BAlN2 (P-4m2, tetragonal) was studied in PET-OMAD-S (machine-learned potential) (remark: without LO-TO splitting), where its top optical phonon equals 922 cm-1.

The (001) face of CsInHf2O6 (P-1, triclinic) was studied in r²SCAN+rVV10, where its surface ionization energy equals 4.31 eV.

NbMoO5 (Amm2) (-2.4% biaxial strain in the (001) plane) was studied in DFT (PBEsol), where its calculated band gap equals 0.00 eV.

Within rev-vdW-DF2, PbMgSe2 (Pmn21) is found to have a volume of 25.4 Å³/atom.

Within DFT (LDA), CSi3 (P3m1, trigonal) is found to have a density of states within about 0.2 eV of the Fermi level of 0.221 states/eV per atom and a mean Fermi velocity of 5.575 10⁵ m/s.

IrCu (P4/mmm, tetragonal) was studied in DFT (PBEsol), where its lattice constant a equals 2.657 Å, its lattice constant c equals 3.647 Å, its density equals 16.50 g/cm³ and its mean distance to the nearest neighbour equals 2.618 Å.

Within MACE-MPA-0 (machine-learned potential), FeCrSiGe (P21, monoclinic) ((100) plane strained biaxially by +1%) is found to have a volume of 12.6 Å³/atom.

Within DFT (r2SCAN), Zr5Sb3As (P63/mcm, hexagonal) is found to have a volume of 21.3 Å³/atom.